Calculated properties

At the r2SCAN+rVV10 with HSE06 band edges level, the ZrSeS/germanium selenide vdW heterojunction (remark: unreliable, as it has next to no gap; this method failed a lab check: barrier for holes) shows a valence band discontinuity ΔE_v (positive if higher in GeSe) of 1.022 eV.